{"compound": "orthorhombic HfTa₃O₈", "space_group": "Cmmm", "method": "MACE-MPA-0 (machine-learned potential)", "unit cell volume (24 atoms) [Å³]": 253.2, "volume per atom [Å³]": 10.55}
{"compound": "LiRhSc2", "space_group": "Fm-3m", "method": "WC", "cell volume [Å³]": 274.6, "number of formula units Z": 4}
{"compound": "orthorhombic Y₂TiN₃", "space_group": "Cmmm", "method": "MACE-MPA-0 (machine-learned potential)", "unit cell volume (Z = 4) [Å³]": 315.7}
{"compound": "monoclinic RhAs₂ (rhodium diarsenide)", "space_group": "P2₁/c", "method": "DFT (r2SCAN)", "conventional cell volume (12 atoms) [Å³]": 209.6}
{"compound": "orthorhombic Cs₂RbMg₁₂As₉", "space_group": "Cmmm", "method": "hybrid DFT (HSE06)", "unit cell volume (Z = 2) [Å³]": 1288}
{"compound": "AgZn2AlSe4", "space_group": "I-42m", "method": "DFT (r2SCAN)", "volume of the unit cell [Å³]": 378.6, "number of formula units Z": 2}
{"compound": "rhombohedral CaPtAl₄Ge₂", "space_group": "R3̄m", "method": "PET-OMat-S (machine-learned potential)", "unit cell volume (hexagonal axes) [Å³]": 486.8, "number of formula units Z": 3}
{"compound": "CeMnTeO6", "space_group": "P-31c", "method": "r2SCAN+U", "unit cell volume (18 atoms) [Å³]": 235.4}
{"compound": "demicheleite-(Br) (bismuth sulfobromide)", "space_group": "Pnma", "method": "vdW-DF-cx", "unit cell volume [Å³]": 319.9, "number of atoms in the cell": 12}
{"compound": "trigonal MgHg₄Zn₃Se₈", "space_group": "P3m1", "method": "hybrid DFT (HSE06)", "cell volume V [Å³]": 426.6, "number of formula units Z": 1, "volume per atom [Å³]": 26.66}
{"compound": "orthorhombic SrPb₄S₅", "space_group": "Immm", "method": "DFT (r2SCAN)", "cell volume V [Å³]": 537.7, "number of atoms in the cell": 20}
{"compound": "rhombohedral InAlPSb", "space_group": "R3m", "method": "DFT-LDA", "conventional cell volume (hexagonal axes) [Å³]": 317.6, "number of formula units Z": 3, "volume per atom [Å³]": 26.46}
{"compound": "orthorhombic Ti₃WB₄", "space_group": "Pmmm", "method": "DFT (r2SCAN)", "volume of the unit cell (Z = 1) [Å³]": 83.20}
{"compound": "trigonal Sr₃NiRu₂O₉", "space_group": "P3̄m1", "method": "r2SCAN+U", "conventional cell volume (15 atoms) [Å³]": 181.8}
{"compound": "trigonal LiBaScBr₆", "space_group": "P3̄1c", "method": "r2SCAN+rVV10", "volume of the unit cell [Å³]": 574.4, "number of atoms in the cell": 18, "volume per atom [Å³]": 31.91}
{"compound": "orthorhombic NaAgF₂", "space_group": "Pmma", "method": "DFT (r2SCAN)", "conventional cell volume [Å³]": 110.1, "number of formula units Z": 2}
{"compound": "MnRuRhGe", "space_group": "F-43m", "method": "DFT (r2SCAN)", "volume of the unit cell (16 atoms) [Å³]": 216.8}
{"compound": "tetragonal ThOS (thorium oxysulfide)", "space_group": "P4/nmm", "method": "DFT (r2SCAN)", "cell volume V [Å³]": 107.2, "number of atoms in the cell": 6}
{"compound": "monoclinic BaMg₃Al₂Si₂O₁₀F₂", "space_group": "C2", "method": "hybrid DFT (HSE06)", "cell volume [Å³]": 490.8, "number of formula units Z": 2}
{"compound": "orthorhombic BiInTe", "space_group": "Pnma", "method": "r2SCAN+rVV10", "unit cell volume [Å³]": 416.3, "number of formula units Z": 4, "volume per atom [Å³]": 34.69}
{"compound": "monoclinic Ti₆CN₅", "space_group": "C2/m", "method": "DFT (PBE)", "volume of the conventional unit cell (24 atoms) [Å³]": 232.4}
{"compound": "hexagonal Sc₂TeSe", "space_group": "P6₃/mmc", "method": "DFT (r2SCAN)", "unit cell volume [Å³]": 180.6, "number of formula units Z": 2, "volume per atom [Å³]": 22.57}
{"compound": "trigonal Al₆N₄PAs", "space_group": "P3m1", "method": "DFT (PBEsol)", "conventional cell volume (Z = 1) [Å³]": 161.9, "volume per atom [Å³]": 13.49}
{"compound": "K4SnSb2F14", "space_group": "P-1", "method": "DFT (r2SCAN)", "unit cell volume (Z = 1) [Å³]": 340.6}
{"compound": "trigonal In₂AlP₂As", "space_group": "P3m1", "method": "DFT (PBE)", "volume of the unit cell (Z = 1) [Å³]": 152.6, "volume per atom [Å³]": 25.43}
{"compound": "CoAlGe", "space_group": "P4/nmm", "method": "DFT (r2SCAN)", "cell volume [Å³]": 84.37, "number of atoms in the cell": 6}
{"compound": "tetragonal Ta₂WGe₂", "space_group": "P4/mbm", "method": "optB88-vdW", "cell volume (Z = 2) [Å³]": 165.1}
{"compound": "hexagonal LiN₂", "space_group": "P6₃/mmc", "method": "r2SCAN+rVV10", "conventional cell volume [Å³]": 57.06, "number of atoms in the cell": 6}
{"compound": "tetragonal Sc₂MnPt₉", "space_group": "P4/mmm", "method": "PET-OMat-S (machine-learned potential)", "conventional cell volume [Å³]": 188.9, "number of atoms in the cell": 12}
{"compound": "tetragonal Zr₂O", "space_group": "P4₂/mnm", "method": "MS-B86bl", "unit-cell volume (6 atoms) [Å³]": 96.62}
{"compound": "hexagonal CrPtAs", "space_group": "P6̄2m", "method": "DFT (PBE)", "unit cell volume [Å³]": 143.4, "number of atoms in the cell": 9}
{"compound": "tetragonal ZrPd₂Co", "space_group": "P4/mmm", "method": "DFT (PBEsol)", "cell volume (Z = 1) [Å³]": 58.55, "volume per atom [Å³]": 14.64}